Calculations on RhZr4C2 in Cmcm, no. 63 with r2SCAN yield an ωp of 2.73 eV, a square root of the mean-square Fermi velocity of 3.51 ×10⁵ m/s, a λ × ρ0 of 25.7 ×10⁻¹⁶ Ω m², a smallest principal plasma frequency of 1.90 eV, a ħω_p (max) of 3.89 eV and a ρ0λ along the best axis of 14.7 ×10⁻¹⁶ Ω m².

Calculations on RuLi2NaH5 in Immm, no. 71 with r2SCAN yield a hole effective mass along [100] of 1.1 mₑ.